Simulation summary

Task: estimate the r2SCAN meta-GGA result for Al1 Ge2 Pd7 (I4/mmm).
Answer: E_hull 33 meV per atom, cohesive energy per atom 4.55 eV/atom, D(E_F) 0.29 per eV per atom, γ_band 7.0 mJ/(mol K²) and mass density 9.76 g cm⁻³

Task: estimate the r2SCAN meta-GGA result for Al4 Au3 Ba2 Sn1 (P4̄m2).
Answer: E_hull 72 meV per atom, cohesive energy per atom 3.79 eV/atom, D(E_F) 0.48 per eV per atom, γ_band 11.4 mJ/(mol K²), mass density 7.75 g cm⁻³ and formation energy per atom including spin-orbit coupling -0.611 eV/atom

Task: estimate the r2SCAN meta-GGA result for Al9 Cu1 Sc2 (P4/mmm).
Answer: E_hull 73 meV per atom, cohesive energy per atom 3.99 eV/atom, D(E_F) 0.33 per eV per atom, γ_band 9.2 mJ/(mol K²) and mass density 3.36 g cm⁻³

Task: estimate the r2SCAN meta-GGA result for Ca1 Ga2 Ru1 (Pnma).
Answer: E_hull 0.0 meV per atom, cohesive energy per atom 4.01 eV/atom, D(E_F) 0.48 per eV per atom, γ_band 4.52 mJ/(mol K²) and mass density 6.20 g cm⁻³

Q: What does r2SCAN meta-GGA give for Ni2 Si1 Y1 (P6₃/mmc)?
A: The E_hull is 0.0 meV per atom, the cohesive energy per atom is 5.24 eV/atom, the D(E_F) is 0.59 per eV per atom, the γ_band is 5.56 mJ/(mol K²) and the mass density is 6.18 g cm⁻³.

Q: What does r2SCAN meta-GGA give for Hf1 Rh1 Sn1 Tc1 (F4̄3m)?
A: The E_hull is 0.0 meV per atom, the cohesive energy per atom is 5.98 eV/atom, the D(E_F) is 0.04 per eV per atom, the γ_band is 0.36 mJ/(mol K²), the mass density is 12.37 g cm⁻³ and the formation energy per atom including spin-orbit coupling is -0.649 eV/atom.

Task: estimate the r2SCAN meta-GGA result for Br1 Co2 La2 (P6̄m2).
Answer: E_hull 0.0 meV per atom, cohesive energy per atom 4.46 eV/atom, D(E_F) 0.58 per eV per atom, γ_band 6.85 mJ/(mol K²) and mass density 6.35 g cm⁻³

Q: What does r2SCAN meta-GGA give for Nb14 W1 Zr1 (Cmmm)?
A: The E_hull is 41 meV per atom, the cohesive energy per atom is 6.45 eV/atom, the D(E_F) is 1.36 per eV per atom, the γ_band is 51.2 mJ/(mol K²), the mass density is 9.04 g cm⁻³ and the formation energy per atom including spin-orbit coupling is 0.030 eV/atom.

Q: What does r²SCAN+rVV10 give for KAg2AmTe4 (I4mm)?
A: The E_hull is 2 meV per atom, the cohesive energy per atom is 3.26 eV/atom, the D(E_F) is 0.47 per eV per atom, the γ_band is 8.88 mJ/(mol K²), the mass density is 7.33 g cm⁻³ and the formation energy per atom including spin-orbit coupling is -0.765 eV/atom.

Q: What does r2SCAN meta-GGA give for gamma-CuTi-type TiAg?
A: The E_hull is 24 meV per atom, the cohesive energy per atom is 3.81 eV/atom, the D(E_F) is 0.56 per eV per atom, the γ_band is 2.64 mJ/(mol K²) and the mass density is 7.66 g cm⁻³.

Task: estimate the r2SCAN meta-GGA result for KCu4Sb2 (R-3m).
Answer: E_hull 6 meV per atom, cohesive energy per atom 3.24 eV/atom, D(E_F) 0.24 per eV per atom, γ_band 3.99 mJ/(mol K²), mass density 6.17 g cm⁻³ and formation energy per atom including spin-orbit coupling -0.166 eV/atom

Task: estimate the r2SCAN meta-GGA result for Au3 Pt1 Ti8 (P4/mmm).
Answer: E_hull 62 meV per atom, cohesive energy per atom 4.91 eV/atom, D(E_F) 0.43 per eV per atom, γ_band 12.1 mJ/(mol K²), mass density 9.66 g cm⁻³ and formation energy per atom including spin-orbit coupling -0.475 eV/atom

Q: What does r2SCAN meta-GGA give for Ga11 Hf4 Zn1 (P4mm)?
A: The E_hull is 13 meV per atom, the cohesive energy per atom is 4.04 eV/atom, the D(E_F) is 0.22 per eV per atom, the γ_band is 8.2 mJ/(mol K²), the mass density is 9.65 g cm⁻³ and the formation energy per atom including spin-orbit coupling is -0.401 eV/atom.

Task: estimate the r2SCAN meta-GGA result for Ga6 Ni1 Y1 (P4/mmm).
Answer: E_hull 20 meV per atom, cohesive energy per atom 3.65 eV/atom, D(E_F) 0.23 per eV per atom, γ_band 4.32 mJ/(mol K²) and mass density 6.82 g cm⁻³

Q: What does r²SCAN+rVV10 give for Ag2 Ba1 In1 Se4 (I4̄2m)?
A: The E_hull is 20 meV per atom, the cohesive energy per atom is 3.64 eV/atom, the D(E_F) is 0.41 per eV per atom, the γ_band is 7.68 mJ/(mol K²) and the mass density is 6.08 g cm⁻³.

Q: What does r2SCAN meta-GGA give for Ni2 Y1 Zn10 (Cmcm)?
A: The E_hull is 21 meV per atom, the cohesive energy per atom is 2.44 eV/atom, the D(E_F) is 0.39 per eV per atom, the γ_band is 11.8 mJ/(mol K²) and the mass density is 7.64 g cm⁻³.